[r2SCAN meta-GGA] Ca2CuF6 (Cmce), calculated at 300 K: force from third-order IFCs as % of that from second-order IFCs at classical thermal displacements = 20, four-phonon percentage of the total scattering rate of heat-carrying phonons = 13, Wigner coherence term as a percentage of total κL = 16
[r2SCAN+U+rVV10] VO(OH)2 (C2/c), calculated at 600 K: force from third-order IFCs as % of that from second-order IFCs at classical thermal displacements = 25, four-phonon percentage of the total scattering rate of heat-carrying phonons = 18, Wigner coherence term as a percentage of total κL = 7
[r2SCAN meta-GGA] SrVTeO6 (P-31c), at 300 K: force from third-order IFCs as % of that from second-order IFCs at classical thermal displacements = 15, four-phonon percentage of the total scattering rate of heat-carrying phonons = 4, Wigner coherence term as a percentage of total κL = 11
[r2SCAN+rVV10] MoTe2 (P-6m2), calculated at 600 K: force from third-order IFCs as % of that from second-order IFCs at classical thermal displacements = 20, four-phonon percentage of the total scattering rate of heat-carrying phonons = 6, Wigner coherence term as a percentage of total κL = 1
[r2SCAN meta-GGA] SrMg3TiN4 (Cm), calculated at 600 K: force from third-order IFCs as % of that from second-order IFCs at classical thermal displacements = 21, four-phonon percentage of the total scattering rate of heat-carrying phonons = 12, Wigner coherence term as a percentage of total κL = 10
[r2SCAN+U] MgFe2O4 (Cmcm), calculated at 300 K: force from third-order IFCs as % of that from second-order IFCs at classical thermal displacements = 14, four-phonon percentage of the total scattering rate of heat-carrying phonons = 14, Wigner coherence term as a percentage of total κL = 16
[r2SCAN meta-GGA] Ti2Ni2InSb (I-42d), calculated at 300 K: force from third-order IFCs as % of that from second-order IFCs at classical thermal displacements = 14, four-phonon percentage of the total scattering rate of heat-carrying phonons = 3, Wigner coherence term as a percentage of total κL = 2
[r2SCAN+U] NiMnO2F2 (P2/c), calculated at 600 K: force from third-order IFCs as % of that from second-order IFCs at classical thermal displacements = 21, four-phonon percentage of the total scattering rate of heat-carrying phonons = 9, Wigner coherence term as a percentage of total κL = 7
[r2SCAN meta-GGA] BaBiBO4 (P21/m), at 600 K: force from third-order IFCs as % of that from second-order IFCs at classical thermal displacements = 19, four-phonon percentage of the total scattering rate of heat-carrying phonons = 26, Wigner coherence term as a percentage of total κL = 26
[r2SCAN meta-GGA] NiCr2Se4 (C2/m), calculated at 600 K: force from third-order IFCs as % of that from second-order IFCs at classical thermal displacements = 25, four-phonon percentage of the total scattering rate of heat-carrying phonons = 13, Wigner coherence term as a percentage of total κL = 10
[r2SCAN+rVV10] MoSeS (P-3m1), calculated at 300 K: force from third-order IFCs as % of that from second-order IFCs at classical thermal displacements = 11, four-phonon percentage of the total scattering rate of heat-carrying phonons = 2, Wigner coherence term as a percentage of total κL = 0.00
[r2SCAN meta-GGA] FeB-type MnB (Pnma), at 600 K: force from third-order IFCs as % of that from second-order IFCs at classical thermal displacements = 18, four-phonon percentage of the total scattering rate of heat-carrying phonons = 4, Wigner coherence term as a percentage of total κL = 1
[r2SCAN meta-GGA] Sr2Cu2TeO6Br2 (P21/c), at 300 K: force from third-order IFCs as % of that from second-order IFCs at classical thermal displacements = 15, four-phonon percentage of the total scattering rate of heat-carrying phonons = 10, Wigner coherence term as a percentage of total κL = 20
[r2SCAN meta-GGA] AgHfO(PO4) (C2/c), calculated at 300 K: force from third-order IFCs as % of that from second-order IFCs at classical thermal displacements = 15, Wigner coherence term as a percentage of total κL = 26
[r2SCAN meta-GGA] Sr3Al4O9 (P-1), calculated at 600 K: force from third-order IFCs as % of that from second-order IFCs at classical thermal displacements = 22, four-phonon percentage of the total scattering rate of heat-carrying phonons = 19, Wigner coherence term as a percentage of total κL = 35
[r2SCAN meta-GGA] RbY2CuS4 (Cmcm), calculated at 600 K: force from third-order IFCs as % of that from second-order IFCs at classical thermal displacements = 29, four-phonon percentage of the total scattering rate of heat-carrying phonons = 18, Wigner coherence term as a percentage of total κL = 14